First-principles data

## RbSnSe2S (P-1, #2)
r2SCAN+rVV10 results
single-crystal elastic constant C11: 68.7 GPa
single-crystal elastic constant C12: 8.7 GPa
single-crystal elastic constant C13: 27.6 GPa
single-crystal elastic constant C22: 20.5 GPa
single-crystal elastic constant C23: 15.6 GPa
single-crystal elastic constant C33: 46.7 GPa

## BiCrO4Cl (C2/m, #12)
r²SCAN results
remark: elastically unstable
single-crystal elastic constant C44: 5.8 GPa
single-crystal elastic constant C55: 27.0 GPa
single-crystal elastic constant C66: 0.8 GPa
single-crystal elastic constant C15: 7.1 GPa
single-crystal elastic constant C25: -2.9 GPa
single-crystal elastic constant C35: 6.4 GPa

## scheelite-type potassium perrhenate
r²SCAN results
single-crystal elastic constant C11: 40.4 GPa
single-crystal elastic constant C12: 18.5 GPa
single-crystal elastic constant C13: 17.5 GPa
single-crystal elastic constant C33: 41.4 GPa
single-crystal elastic constant C44: 15.8 GPa
single-crystal elastic constant C66: 16.4 GPa

## Ti(N3)Cl3 (titanium azide trichloride) (P-1, #2)
r2SCAN+rVV10 results
single-crystal elastic constant C44: 5.2 GPa
single-crystal elastic constant C55: 11.7 GPa
single-crystal elastic constant C66: 7.4 GPa
single-crystal elastic constant C14: -0.6 GPa
single-crystal elastic constant C15: 4.3 GPa
single-crystal elastic constant C16: 3.8 GPa